First-principles data

With DFT-PBEsol, we obtain for KFeO6Cl [P312] a min. optical phonon freq. at Γ (imag. as negative) of 101.0 1/cm.

With DFT (r2SCAN), we obtain for orthorhombic La3Cu2Zn3 [Cmcm] an average volume per atom of 22.3 Å3/atom.

Calculations on trigonal SbTe2 [P-3m1] with r²SCAN+rVV10 yield a mass per unit volume of 6.56 g/cm³, an energy relative to competing phases of 64 meV per atom, a cohesion energy of 2.64 eV per atom and a DOS(E_F) of 0.68 per eV per atom.

Calculations on AgIn2Po3I [Cm] with hybrid DFT (HSE06) yield a calculated min. direct gap of 0.58 eV and a calculated band gap in the presence of spin-orbit coupling of 0.00 eV.